With r2SCAN+rVV10, we obtain for K₄NaI₅ [R3̄m] a hole mass (in the ab plane) of 3.7 m_e and a hole mass (along c) of 8.1 m_e.
Calculations on ThGa2 [P6/mmm] with r2SCAN yield a states at the Fermi level per eV per atom of its element (Th 6d) of 0.20, a states at the Fermi level per eV per atom of its element (Th 5f) of 0.17, a states at the Fermi level per eV per atom of its element (Ga 4s) of 0.024 and a states at the Fermi level per eV per atom of its element (Ga 4p) of 0.057.
Calculations on Sr₂Ag(BO₃)₂ [C2/m] with r2SCAN and HSE06 yield an electronic permittivity of 4.08, an ionic permittivity of 6.11, a refractive index of 2.02, a birefringence of 0.630, a reflectance below the gap of 0.114 and an electronic polarisability of 16.8 Å³ per formula unit.
Calculations on Sr₂CoRu₃Si₄ [P4̄m2] with r2SCAN yield a states at the Fermi level of 0.56 per eV per atom.
With r2SCAN, we obtain for CoRhZnAl [F4̄3m] (remark: metallic, and in good metals electrons carry most of the heat) a bulk over shear modulus of 1.82, a longitudinal sound speed of 5.92 km/s, a transverse sound speed of 3.33 km/s, a mean sound speed of 3.71 km/s, a Debye temperature of 474 K and a minimum lattice thermal conductivity of 1.3 W/(m K).
Calculations on SrAg₃Co₄O₁₂ [Im3̄] with r2SCAN+U yield a mean Bader charge (Ag) of 1.25 e, a mean Bader charge (Sr) of 1.61 e, a mean Bader charge (Co) of 1.61 e and a mean Bader charge (O) of -0.98 e.
Calculations on C₁₀H₁₁ClN₂O₂S [P1̄] with r2SCAN+rVV10 yield a nearest neighbours (H–N) of 1.03 Å, a nearest neighbours (C–H) of 1.08 Å, a nearest neighbours (C–O) of 1.22 Å, a nearest neighbours (C–N) of 1.34 Å, a nearest neighbours (C–C) of 1.39 Å and a nearest neighbours (C–S) of 1.68 Å.
Calculations on VTi₃Si₂Ge₂ [Pm] with SevenNet-0 (machine-learned potential) yield a shear modulus (Hill average) of 46.48 GPa, a Young's modulus (Hill average) of 124.5 GPa, a Poisson's ratio (Hill average) of 0.339, a longitudinal speed of sound in a polycrystal of 5.910 km/s, a transverse speed of sound in a polycrystal of 2.914 km/s and an elastic Debye temperature of 394.8 K.
With r2SCAN, we obtain for perovskite NaSbO₃ [Pnma] a rms displacement at 298 K (Na, a) of 0.098 Å, a rms displacement at 298 K (Na, b) of 0.101 Å, a rms displacement at 298 K (Na, c) of 0.093 Å, a rms displacement at 298 K (Sb, a) of 0.048 Å, a rms displacement at 298 K (Sb, b) of 0.048 Å and a rms displacement at 298 K (Sb, c) of 0.049 Å.
Calculations on Sr₆Ga₅N [R3̄c] with vdW-DF2 yield a density of states within about 0.4 eV of the Fermi level of 0.434 states/eV per atom.
Calculations on TiTe₃ [P2₁/m] with vdW-DF3-opt2 yield a density of 6.70 g/cm³, an energy above competing phases of 23 meV/atom and a states at Fermi level of 0.39 per eV per atom.
Calculations on Rb₅Gd₂Sc₃O₁₀ [Cmcm] with an estimate of Ce³⁺'s light (r2SCAN+U ΔSCF and a learned potential's force constants, scaled to measurement) yield an estimated energy of Ce³⁺'s 5d-4f emission of 1.77 eV.
Calculations on Mo₃Zn₃N [Fd3̄m] with r2SCAN yield an interband ε2 (3 eV) of 21 and an interband ε2 (5 eV) of 9.5.
With r2SCAN+rVV10, we obtain for the (112̄2) face of KHgAs [P6₃/mmc] (remark: perhaps lowered by a distortion) a surface energy of 0.5 J/m².
With r2SCAN, we obtain for CrPd₆Bi [P4/mmm] a volume of 16 Å³ per atom.
With r2SCAN+rVV10 with HSE06 band edges, we obtain for the FePt(101) [P4/mmm]/TiO₂(101) [P4₂/mnm] interface (remark: this method failed a lab check: a barrier's change between two metals on one substrate) an electron barrier of 0.533 eV and a hole barrier of 2.84 eV.